Within r2SCAN meta-GGA, NpAgSb2 (P4/nmm) is found to have a states at the Fermi level per eV per atom of its element (Np 6d) of 0.12, a states at the Fermi level per eV per atom of its element (Np 5f) of 0.20, a states at the Fermi level per eV per atom of its element (Ag 4d) of 0.016, a states at the Fermi level per eV per atom of its element (Sb 5s) of 0.015 and a states at the Fermi level per eV per atom of its element (Sb 5p) of 0.14.
Within r2SCAN meta-GGA, rhombohedral BaCaMg17 (R3m, No. 160) is found to have a states at the Fermi level per eV per atom of its element (Ba 5d) of 1.30 and a states at the Fermi level per eV per atom of its element (Ca 3d) of 0.86.
Within r2SCAN meta-GGA, trigonal Ti8Si2C3N3 (P-3m1, No. 164) is found to have a states at the Fermi level per eV per atom of its element (Ti 3d) of 0.49, a states at the Fermi level per eV per atom of its element (Si 3p) of 0.16, a states at the Fermi level per eV per atom of its element (C 2p) of 0.046 and a states at the Fermi level per eV per atom of its element (N 2p) of 0.097.
Within r2SCAN meta-GGA, monoclinic ordered Sr0.5Ca1.5Cu (C2/m, No. 12) is found to have a states at the Fermi level per eV per atom of its element (Sr 4d) of 0.86, a states at the Fermi level per eV per atom of its element (Ca 3d) of 0.57 and a states at the Fermi level per eV per atom of its element (Cu 3d) of 0.056.
orthorhombic La4InSnO (Cmcm, No. 63) was studied in r2SCAN meta-GGA, where its states at the Fermi level per eV per atom of its element (O 2p) equals 0.044.
Within r2SCAN meta-GGA, orthorhombic Ca2Cu4Al5 (Fmmm, No. 69) is found to have a states at the Fermi level per eV per atom of its element (Ca 3d) of 0.29, a states at the Fermi level per eV per atom of its element (Cu 3d) of 0.072 and a states at the Fermi level per eV per atom of its element (Al 3p) of 0.35.
Within r2SCAN meta-GGA, hexagonal Nb5Al3B (P63/mcm, No. 193) is found to have a states at the Fermi level per eV per atom of its element (Nb 4d) of 0.53, a states at the Fermi level per eV per atom of its element (Al 3p) of 0.20 and a states at the Fermi level per eV per atom of its element (B 2p) of 0.13.
Within r2SCAN meta-GGA, tetragonal CaLa2Pd4Al3 (P-4m2, No. 115) is found to have a states at the Fermi level per eV per atom of its element (Ca 3d) of 0.54, a states at the Fermi level per eV per atom of its element (La 5d) of 1.12, a states at the Fermi level per eV per atom of its element (La 4f) of 0.098, a states at the Fermi level per eV per atom of its element (Pd 4d) of 0.22 and a states at the Fermi level per eV per atom of its element (Al 3p) of 0.86.
tetragonal YSnS (P4/nmm, No. 129) was studied in r2SCAN meta-GGA, where its states at the Fermi level per eV per atom of its element (Y 4d) equals 0.51, its states at the Fermi level per eV per atom of its element (Sn 5s) equals 0.038, its states at the Fermi level per eV per atom of its element (Sn 5p) equals 0.45 and its states at the Fermi level per eV per atom of its element (S 3p) equals 0.057.
Within r2SCAN meta-GGA, Sr2Pt3AlGe4 (P-4m2) is found to have a states at the Fermi level per eV per atom of its element (Sr 4d) of 0.31, a states at the Fermi level per eV per atom of its element (Pt 5d) of 0.27, a states at the Fermi level per eV per atom of its element (Al 3p) of 0.14, a states at the Fermi level per eV per atom of its element (Ge 4s) of 0.055 and a states at the Fermi level per eV per atom of its element (Ge 4p) of 0.38.
Within r2SCAN meta-GGA, tetragonal LaHfRh (P4/nmm, No. 129) is found to have a states at the Fermi level per eV per atom of its element (La 5d) of 1.19, a states at the Fermi level per eV per atom of its element (La 4f) of 0.098, a states at the Fermi level per eV per atom of its element (Hf 5d) of 0.88 and a states at the Fermi level per eV per atom of its element (Rh 4d) of 0.25.
tetragonal Ca4Au3Bi (I4/mmm, No. 139) was studied in r2SCAN meta-GGA, where its states at the Fermi level per eV per atom of its element (Ca 3d) equals 0.41, its states at the Fermi level per eV per atom of its element (Au 5d) equals 0.033, its states at the Fermi level per eV per atom of its element (Bi 6s) equals 0.023 and its states at the Fermi level per eV per atom of its element (Bi 6p) equals 0.17.